Calculated properties

Task: estimate the r2SCAN result for La5Ni2Cu (space group I4/mcm).
Answer: calculated band gap 0.00 eV

Task: estimate the HSE06 result for the (0001) surface of MoTe2 (space group P-6m2) (ending in Te over Mo, from the bulk band edges).
Answer: surface ionization potential 5.18 eV
In the lab, MoTe2 (P63/mmc) shows a surface ionisation energy of 4.9 eV ((0001) face, photoemission).

Task: estimate the r²SCAN+rVV10 result for Rb3ScV2O8 (space group P-3m1).
Answer: electron density-of-states effective mass 2.47 m_0, hole density-of-states effective mass 10.69 m_0, smallest splitting between the lowest and next conduction bands near the conduction band minimum 0.00 eV, electron effective mass in the lightest direction 1.19 m_0, largest principal value of the conduction-band effective mass tensor 3.46 m_0 and abs(E_c↑ − E_c↓) 0.00 eV

Q: What does r²SCAN+rVV10 give for a-Ti0.91Bi0.09O1.96 (remark: a learned potential made the glass; this method failed its lab check; its conductivities tend to be low)?
A: The κ_AF at 300 K is 1.09 W m⁻¹ K⁻¹ and the coefficient of thermal diffusivity at 300 K is 0.419 mm²/s.

Task: estimate the PBEsol+DMFT at 600 K, paramagnetic result for Ba3RhNb4O15 (space group P4/mbm) (double counting: following, bands: pbesol, kelvin: 600).
Answer: E_g (DMFT, paramagnetic) 0.0 eV, DFT+DMFT mass enhancement factor 1.31, DMFT Sommerfeld coefficient C_el/T per formula unit 9.2 mJ/(mol K²), largest PM-state long-lived site magnetic moment along one axis calculated with DMFT 0.26 μ_B and largest unscreened (instantaneous) local moment along one axis within DMFT 1.32 μ_B

Q: What does r2SCAN give for MnB4 (manganese tetraboride) (space group Pnnm)?
A: The root-mean-square displacement of manganese atoms along a at 298 K is 0.043 Å, the rms vibrational amplitude of Mn in the b direction at 298 K is 0.038 Å, the root mean square atomic displacement (Mn, ∥ c, 298 K) is 0.047 Å, the root-mean-square displacement of boron atoms along a at 298 K is 0.062 Å, the rms vibrational amplitude of B in the b direction at 298 K is 0.054 Å and the root mean square atomic displacement (B, ∥ c, 298 K) is 0.059 Å.

Q: What does r²SCAN+rVV10 give for the Ca3Bi2O(110) surface (space group Pbam)?
A: The work function φ is 3.82 eV.

Task: estimate the r²SCAN+rVV10 result for C2/m CuAl(001) on Fm-3m Ni(111).
Answer: W_sep 3.58 J/m², minimum distance across the interface d_min 2.39 Å and junction contact potential -0.49 eV

Q: What does r²SCAN with HSE06 band edges give for the point defect Mn(Hf) in Hf3SiO8 (space group I-42m) (site 4d at 0 0.5 0.25)?
A: The number of unpaired electrons (q = +2) is 1, the number of unpaired electrons (q = +1) is 2, the number of unpaired electrons (q = 0) is 3, the number of unpaired electrons (q = -1) is 4 and the number of unpaired electrons (q = -2) is 5.

Q: What does r2SCAN give for Sr2ScPt4Sn3 (space group P-4m2)?
A: The spectral position of the reflectivity minimum is 440 nm and the minimum reflectance of the dip is 41 %.

Task: estimate the r2SCAN result for the TaNbMn2(001) surface (space group P4/mmm) (terminated by Mn over Ta and, on the other side, terminated by Nb over Mn).
Answer: average surface energy of the two slab faces 3.64 J/m² and average of the principal surface stresses (mean of both faces, tension positive) 2.8 N/m

Q: What does r²SCAN+U give for GeV2O6 (space group P-1)?
A: The C24 is 14.0 GPa, the C25 is 12.5 GPa, the C26 is -22.4 GPa, the C34 is 58.6 GPa, the C35 is 24.2 GPa and the C36 is -12.2 GPa.

Q: What does r²SCAN+rVV10 give for a-In0.66Mg0.29Ge0.05O1.38 (remark: a learned potential made the glass; this method failed its lab check; its conductivities tend to be low)?
A: The κ_AF at 600 K is 0.890 W m⁻¹ K⁻¹.

Q: What does r²SCAN+SOC give for electrons in Ta2O5 (space group Cm)?
A: The thermopower at 300 K for a doping level of 1e+18 cm⁻³ is -651 uV/K, the thermopower at 300 K for a doping level of 1e+19 cm⁻³ is -453 uV/K, the thermopower at 300 K for a doping level of 1e+20 cm⁻³ is -264 uV/K and the thermopower at 300 K for a doping level of 1e+21 cm⁻³ is -107 uV/K.

Task: estimate the r²SCAN+rVV10 result for mullite-type Bi2Al4O9(010)/rhombohedral CaPtF6(01-12).
Answer: W_sep 0.250 J/m², minimum distance across the interface d_min 2.50 Å and interface dipole barrier -0.874 eV

Q: What does HSE06 give for Ga4SiO8 (space group C2/m)?
A: The optical dielectric constant is 3.34, the index of refraction (n) is 1.83, the double refraction is 0.068, the sub-bandgap reflectance is 0.086 and the electronic polarizability is 14.2 Å³ per formula unit.

Q: What does r²SCAN+rVV10 give for Nb2Ni3P4 (space group Pnma)?
A: The net magnetic moment μ is 0.00 μB per atom.

Q: What does r²SCAN with HSE06 band edges give for the point defect Va(Sn) in Ag3Sn2Si3P6 (space group I-43m) (remark: further charges may be stable)?
A: The (0/-) acceptor level above the valence band is 0.02 eV, the (0/-) acceptor level below the conduction band is 0.49 eV, the (-/2-) double acceptor level above the valence band is 0.10 eV and the (-/2-) double acceptor level below the conduction band is 0.42 eV.

Task: estimate the r2SCAN result for LaPO4 (space group P6222).
Answer: high-frequency edge of the phonon DOS 1140 1/cm, highest long-wavelength LO phonon frequency ω_LO 1139 1/cm, first moment of the normalized phonon density of states 455 1/cm, Debye temperature from the mean phonon frequency 872 K, max. phononic bandgap width 319 1/cm and vibrational zero-point energy 84.5 meV/atom

Task: estimate the r²SCAN+rVV10 result for C8H16CuN8Pt (space group P-1).
Answer: bulk modulus B_0 14 GPa

Q: What does GFN1-xTB (tight binding) give for InGa2Al2As5 (space group I-4m2)?
A: The min. optical phonon freq. at Γ (imag. as negative) is 28.09 1/cm.

Q: What does r2SCAN give for Ni3Al2 (space group Fdd2)?
A: The width of the hyperbolic region is 0.00 eV and the interband ε_2 averaged over 800–2500 nm is 39.

Task: estimate the r²SCAN, against HSE06's band edges result for the point defect Sc(Pa) in Li3PaS4 (space group P2/c).
Answer: donor transition level below the conduction band minimum 2.13 eV, acceptor level above the VBM 1.30 eV, trap depth of the deepest defect level, relative to the nearest band edge 1.30 eV, defect-related photoluminescence (PL) peak energy 1.15 eV and classical energy barrier to non-radiative capture at the defect 0.50 eV

Q: What does r²SCAN+rVV10 give for CaGe3Cl8 (space group Cm)?
A: The number of electrons in occupied 4s states per Ge atom is 1.9, the barycentre of the filled part of the Ge 4s band referenced to the valence band edge E_v is -6.08 eV, the number of electrons in occupied 4p states per Ge atom is 1.5, the number of electrons in occupied 3p states per Cl atom is 5.5 and the barycentre of the filled part of the Cl 3p band referenced to the valence band edge E_v is -2.87 eV.

Q: What does r2SCAN give for WO3 (tungsten trioxide) (space group Pbcm)?
A: The average electron effective mass is 0.41 m_0.
When WO3 (P21/c) is measured, the electron mass is 0.9 m_e (298 K, approximate value).

Task: estimate the r2SCAN result for the Zr2Co2In(100) surface (space group P4/mbm) (terminated by Zr over Co).
Answer: surface relaxation Δz of the outer Zr atoms (relative to the slab center, outward positive) -0.27 Å

Q: What does r²SCAN+rVV10 give for tetragonal CuGaTe2(110)/tetragonal SnF4(001)?
A: The W_sep is 0.306 J/m², the minimum distance across the interface d_min is 2.07 Å and the interface dipole barrier is -2.33 eV.

Q: What does r²SCAN+U give for CeTa3O9 (space group C2/m)?
A: The ⟨q_Bader⟩(Ce) is 2.25 e, the ⟨q_Bader⟩(Ta) is 3.05 e and the ⟨q_Bader⟩(O) is -1.27 e.

Task: estimate the r2SCAN result for Ba5CmO6 (space group C2/m).
Answer: ⟨V_Bader⟩(Ba) 25.0 Å3, Bader basin volume averaged over Cm sites 18.3 Å3 and ⟨V_Bader⟩(O) 16.0 Å3

Task: estimate the r2SCAN result for V7Fe6B8 (space group P6/m).
Answer: calculated band gap 0.00 eV

Task: estimate the HSE06 result for BaIn6Al2 (space group P4/mmm).
Answer: bulk modulus B_0 39 GPa

Q: What does G0W0 with spin-orbit coupling give for LiAuS (space group Fddd)?
A: The calculated band gap is 2.14 eV.